{"formula": "B1 yttrium nitride", "xc": "LAK", "volume of the unit cell [Å³]": 120.4, "number of atoms in the cell": 8}
{"formula": "WIr2", "sg": "Pnma", "xc": "DFT (r2SCAN)", "volume of the unit cell (Z = 4) [Å³]": 175.6, "volume per atom [Å³]": 14.63}